Simulation summary

## beta-Ti
DFT-PBE results
unit-cell volume (2 atoms): 34.51 Å³

## SnCa3N (Pnma)
r2SCAN+rVV10 results
unit-cell volume: 478.6 Å³
number of formula units Z: 4

## Hf7WO16 (P1)
r2SCAN0 results
unit-cell volume (Z = 1): 271.4 Å³

## NaSeO3 (P21/m)
DFT-r2SCAN results
unit-cell volume (Z = 4): 321.4 Å³
volume per atom: 16.07 Å³